Calculated properties

DFT-HSE06 predicts that MgHfRuCu (#216) has a unit cell volume of 255.5 Å³ and a number of atoms in the cell of 16.
DFT-r2SCAN gives MnTc<sub>2</sub>O<sub>6</sub> (#162) a unit cell volume of 87.75 Å³ and a number of formula units Z of 1.
DFT (LDA) predicts that Pt2Si (I4/mmm) has a unit cell volume of 89.92 Å³ and a number of atoms in the cell of 6.
PET-MAD-S 1.6+D3(BJ) (machine-learned potential) gives BiSbI<sub>6</sub> (#149) a unit cell volume of 333.3 Å³ and a number of formula units Z of 1.
DFT-r2SCAN gives Ba<sub>3</sub>Ag<sub>3</sub>Zn (#12) a unit cell volume (Z = 4) of 929.6 Å³.
DFT-r2SCAN gives Zr4Ta2C5 (C2/m) a unit cell volume (Z = 2) of 295.9 Å³.
DFT-r2SCAN predicts that Tl<sub>2</sub>Pt(IO<sub>3</sub>)<sub>6</sub> (#148) has a unit cell volume (hexagonal axes) of 1296 Å³, a number of formula units Z of 3 and a volume per atom of 16.00 Å³.
DFT-r2SCAN predicts that Hf2ZnAl (Amm2) has a unit cell volume of 147.9 Å³, a number of atoms in the cell of 8 and a volume per atom of 18.49 Å³.
DFT-r2SCAN predicts that Sc<sub>2</sub>Ge<sub>2</sub>SeS<sub>4</sub> (#164) has a unit cell volume of 196.0 Å³ and a number of formula units Z of 1.
PET-MAD-S 1.6+D3(BJ) (machine-learned potential) predicts that ThO<sub>2</sub> (thorium(IV) oxide) (#225) has a unit cell volume of 174.5 Å³, a number of atoms in the cell of 12 and a volume per atom of 14.55 Å³.
DFT-PBE predicts that TiCuSi (#62) has a unit cell volume (Z = 4) of 166.4 Å³ and a volume per atom of 13.87 Å³.
MACE-MPA-0 (machine-learned potential) gives Ni3PdZn8 (Pm-3m) a unit cell volume of 192.6 Å³ and a number of atoms in the cell of 12.
DFT-PBEsol gives Ru<sub>7</sub>RhNi<sub>2</sub> (#156) a unit cell volume (10 atoms) of 128.6 Å³.
r2SCAN+rVV10 predicts that Bi<sub>5</sub>As<sub>11</sub>O<sub>23</sub> (#1) has a unit cell volume (39 atoms) of 604.5 Å³.
r2SCAN+rVV10 predicts that FeSb<sub>2</sub>Se<sub>4</sub> (#166) has a unit cell volume (hexagonal axes, Z = 3) of 515.1 Å³ and a volume per atom of 24.53 Å³.
rSCAN predicts that Al<sub>3</sub>CoNi (#156) has a unit cell volume (Z = 1) of 66.77 Å³.
PBE+U predicts that MnIO<sub>4</sub> (#62) has a unit cell volume of 333.1 Å³, a number of atoms in the cell of 24 and a volume per atom of 13.88 Å³.
DFT-r2SCAN predicts that Sr<sub>3</sub>ZnPb<sub>2</sub>Sn (#44) has a unit cell volume of 466.9 Å³ and a number of formula units Z of 2.
DFT-HSE06 gives Mg6GeO8 (Fm-3m) a unit cell volume of 589.2 Å³, a number of atoms in the cell of 60 and a volume per atom of 9.820 Å³.
r2SCAN+rVV10 gives GePbC2 (R3m) a unit cell volume (hexagonal axes) of 183.3 Å³ and a number of atoms in the cell of 12.
DFT-HSE06 gives Sr<sub>2</sub>Al<sub>2</sub>O<sub>5</sub> (#46) a unit cell volume (Z = 4) of 446.0 Å³.
MACE-MPA-0 (machine-learned potential) gives Sn<sub>3</sub>Si<sub>3</sub>N<sub>8</sub> (#6) a unit cell volume of 191.0 Å³ and a number of atoms in the cell of 14.
DFT-r2SCAN gives TiMo3Ga2C2 (P3m1) a unit cell volume of 105.8 Å³ and a number of atoms in the cell of 8.
rev-vdW-DF2 predicts that α-stannous sulfide has a unit cell volume (8 atoms) of 196.8 Å³.
r2SCAN+rVV10 predicts that TiV<sub>3</sub>O<sub>6</sub> (#146) has a unit cell volume (hexagonal axes) of 303.1 Å³ and a number of formula units Z of 3.
DFT-PBEsol gives HfTiFe<sub>2</sub> (#123) a unit cell volume of 54.72 Å³ and a number of formula units Z of 1.
PET-OMat-S (machine-learned potential) gives Ni<sub>4</sub>GeSi (#31) a unit cell volume of 137.3 Å³, a number of formula units Z of 2 and a volume per atom of 11.44 Å³.
DFT-r2SCAN gives RbMgSb (#194) a unit cell volume of 226.4 Å³ and a number of formula units Z of 2.
DFT-PBEsol predicts that Ca3Al2GaSi2NbO14 (C2) has a unit cell volume of 547.9 Å³ and a number of atoms in the cell of 46.
revPBE predicts that chalcopyrite copper thiogallate has a unit cell volume (16 atoms) of 314.6 Å³.
DFT-HSE06 predicts that MgHg<sub>3</sub>Se<sub>4</sub> (#12) has a unit cell volume of 395.3 Å³, a number of formula units Z of 2 and a volume per atom of 24.71 Å³.
DFT-PBEsol gives Ti<sub>8</sub>C<sub>5</sub> (#166) a unit cell volume (hexagonal axes, 39 atoms) of 470.7 Å³ and a volume per atom of 12.07 Å³.